PET-OMAD-S (machine-learned potential) predicts that PdAuIn8 (C222) has a volume of the conventional unit cell of 470.6 Å³, a number of formula units Z of 2 and a volume per atom of 23.53 Å³.
HSE06 hybrid DFT gives hexagonal ordered Mg0.2Hg0.8S (P63mc) a cell volume V (20 atoms) of 507.8 Å³.
r2SCAN meta-GGA gives ScAl14N15 (Cmc21) a cell volume V (Z = 4) of 1274 Å³.
r²SCAN+rVV10 predicts that CsSmSe2 (R-3m) has a cell volume (hexagonal axes, 12 atoms) of 400.6 Å³ and a volume per atom of 33.38 Å³.
HSE06 hybrid DFT predicts that Ag5Se2Cl (C2/m) has a unit cell volume (Z = 2) of 363.2 Å³.
DFT (PBE) gives orthorhombic ordered Ba0.5Sr0.5TiO3 (Pmm2) a cell volume V (10 atoms) of 128.1 Å³.
vdW-DF-cx predicts that stannite-type Ag2ZnSnS4 has a unit cell volume of 368.7 Å³ and a number of formula units Z of 2.
r²SCAN+U gives orthorhombic FeSb(P2O7)2 (Pna21) a conventional cell volume (Z = 4) of 992.8 Å³ and a volume per atom of 12.41 Å³.
r2SCAN meta-GGA gives Lu5NiPb3 (P63/mcm) a unit cell volume (Z = 2) of 449.8 Å³ and a volume per atom of 24.99 Å³.
SevenNet-0 (machine-learned potential) gives monoclinic ordered PbS0.25Se0.25Te0.5 (C2/m) a unit cell volume (16 atoms) of 511.3 Å³.
GFN1-xTB (tight binding) gives orthorhombic SnGe (Amm2) a unit cell volume of 323.2 Å³ and a number of formula units Z of 8.
r²SCAN+rVV10 predicts that rhombohedral S (R-3) has a conventional cell volume (hexagonal axes, 18 atoms) of 416.0 Å³.
r²SCAN+D3(BJ)+SOC predicts that tetragonal HfMo2CN2 (I4mm) has a unit-cell volume (Z = 2) of 130.9 Å³ and a volume per atom of 10.91 Å³.
SevenNet-l3i5 (machine-learned potential) gives L10 PtZn (P4/mmm) a unit cell volume (2 atoms) of 29.34 Å³.
r2SCAN meta-GGA gives orthorhombic Tm4SiC2 (Cmcm) a cell volume V (28 atoms) of 535.4 Å³.
rigid-ion Morse (force field) gives karrooite (MgTi2O5) (Cmcm) a volume of the unit cell of 372.8 Å³, a number of atoms in the cell of 32 and a volume per atom of 11.65 Å³.
r2SCAN meta-GGA gives tetragonal Hf3ZrZnGa11 (P4mm) a unit cell volume (16 atoms) of 267.5 Å³.
r2SCAN meta-GGA predicts that orthorhombic MgRuSi (Pnma) has a unit-cell volume (12 atoms) of 183.5 Å³ and a volume per atom of 15.29 Å³.
DFT (PBEsol) gives cubic Ag3Hg (Pm-3m) a volume of the conventional unit cell (4 atoms) of 70.53 Å³.
DFT (PBEsol) predicts that Cr4CN3 (Pmmm) has a unit-cell volume of 66.59 Å³, a number of formula units Z of 1 and a volume per atom of 8.324 Å³.
DFT (PBEsol) predicts that tetragonal Fe4Al3Ge (P4/mmm) has a volume of the unit cell of 91.72 Å³ and a number of formula units Z of 1.
r2SCAN meta-GGA predicts that OsSb2 (Pnnm) has a conventional cell volume (6 atoms) of 130.1 Å³.
r²SCAN+U gives orthorhombic Cu2NiO3 (Pmmn) a unit cell volume (12 atoms) of 117.5 Å³.
r²SCAN+D3(BJ) gives Sb3B5N8 (P3m1) a unit cell volume of 187.3 Å³, a number of formula units Z of 1 and a volume per atom of 11.71 Å³.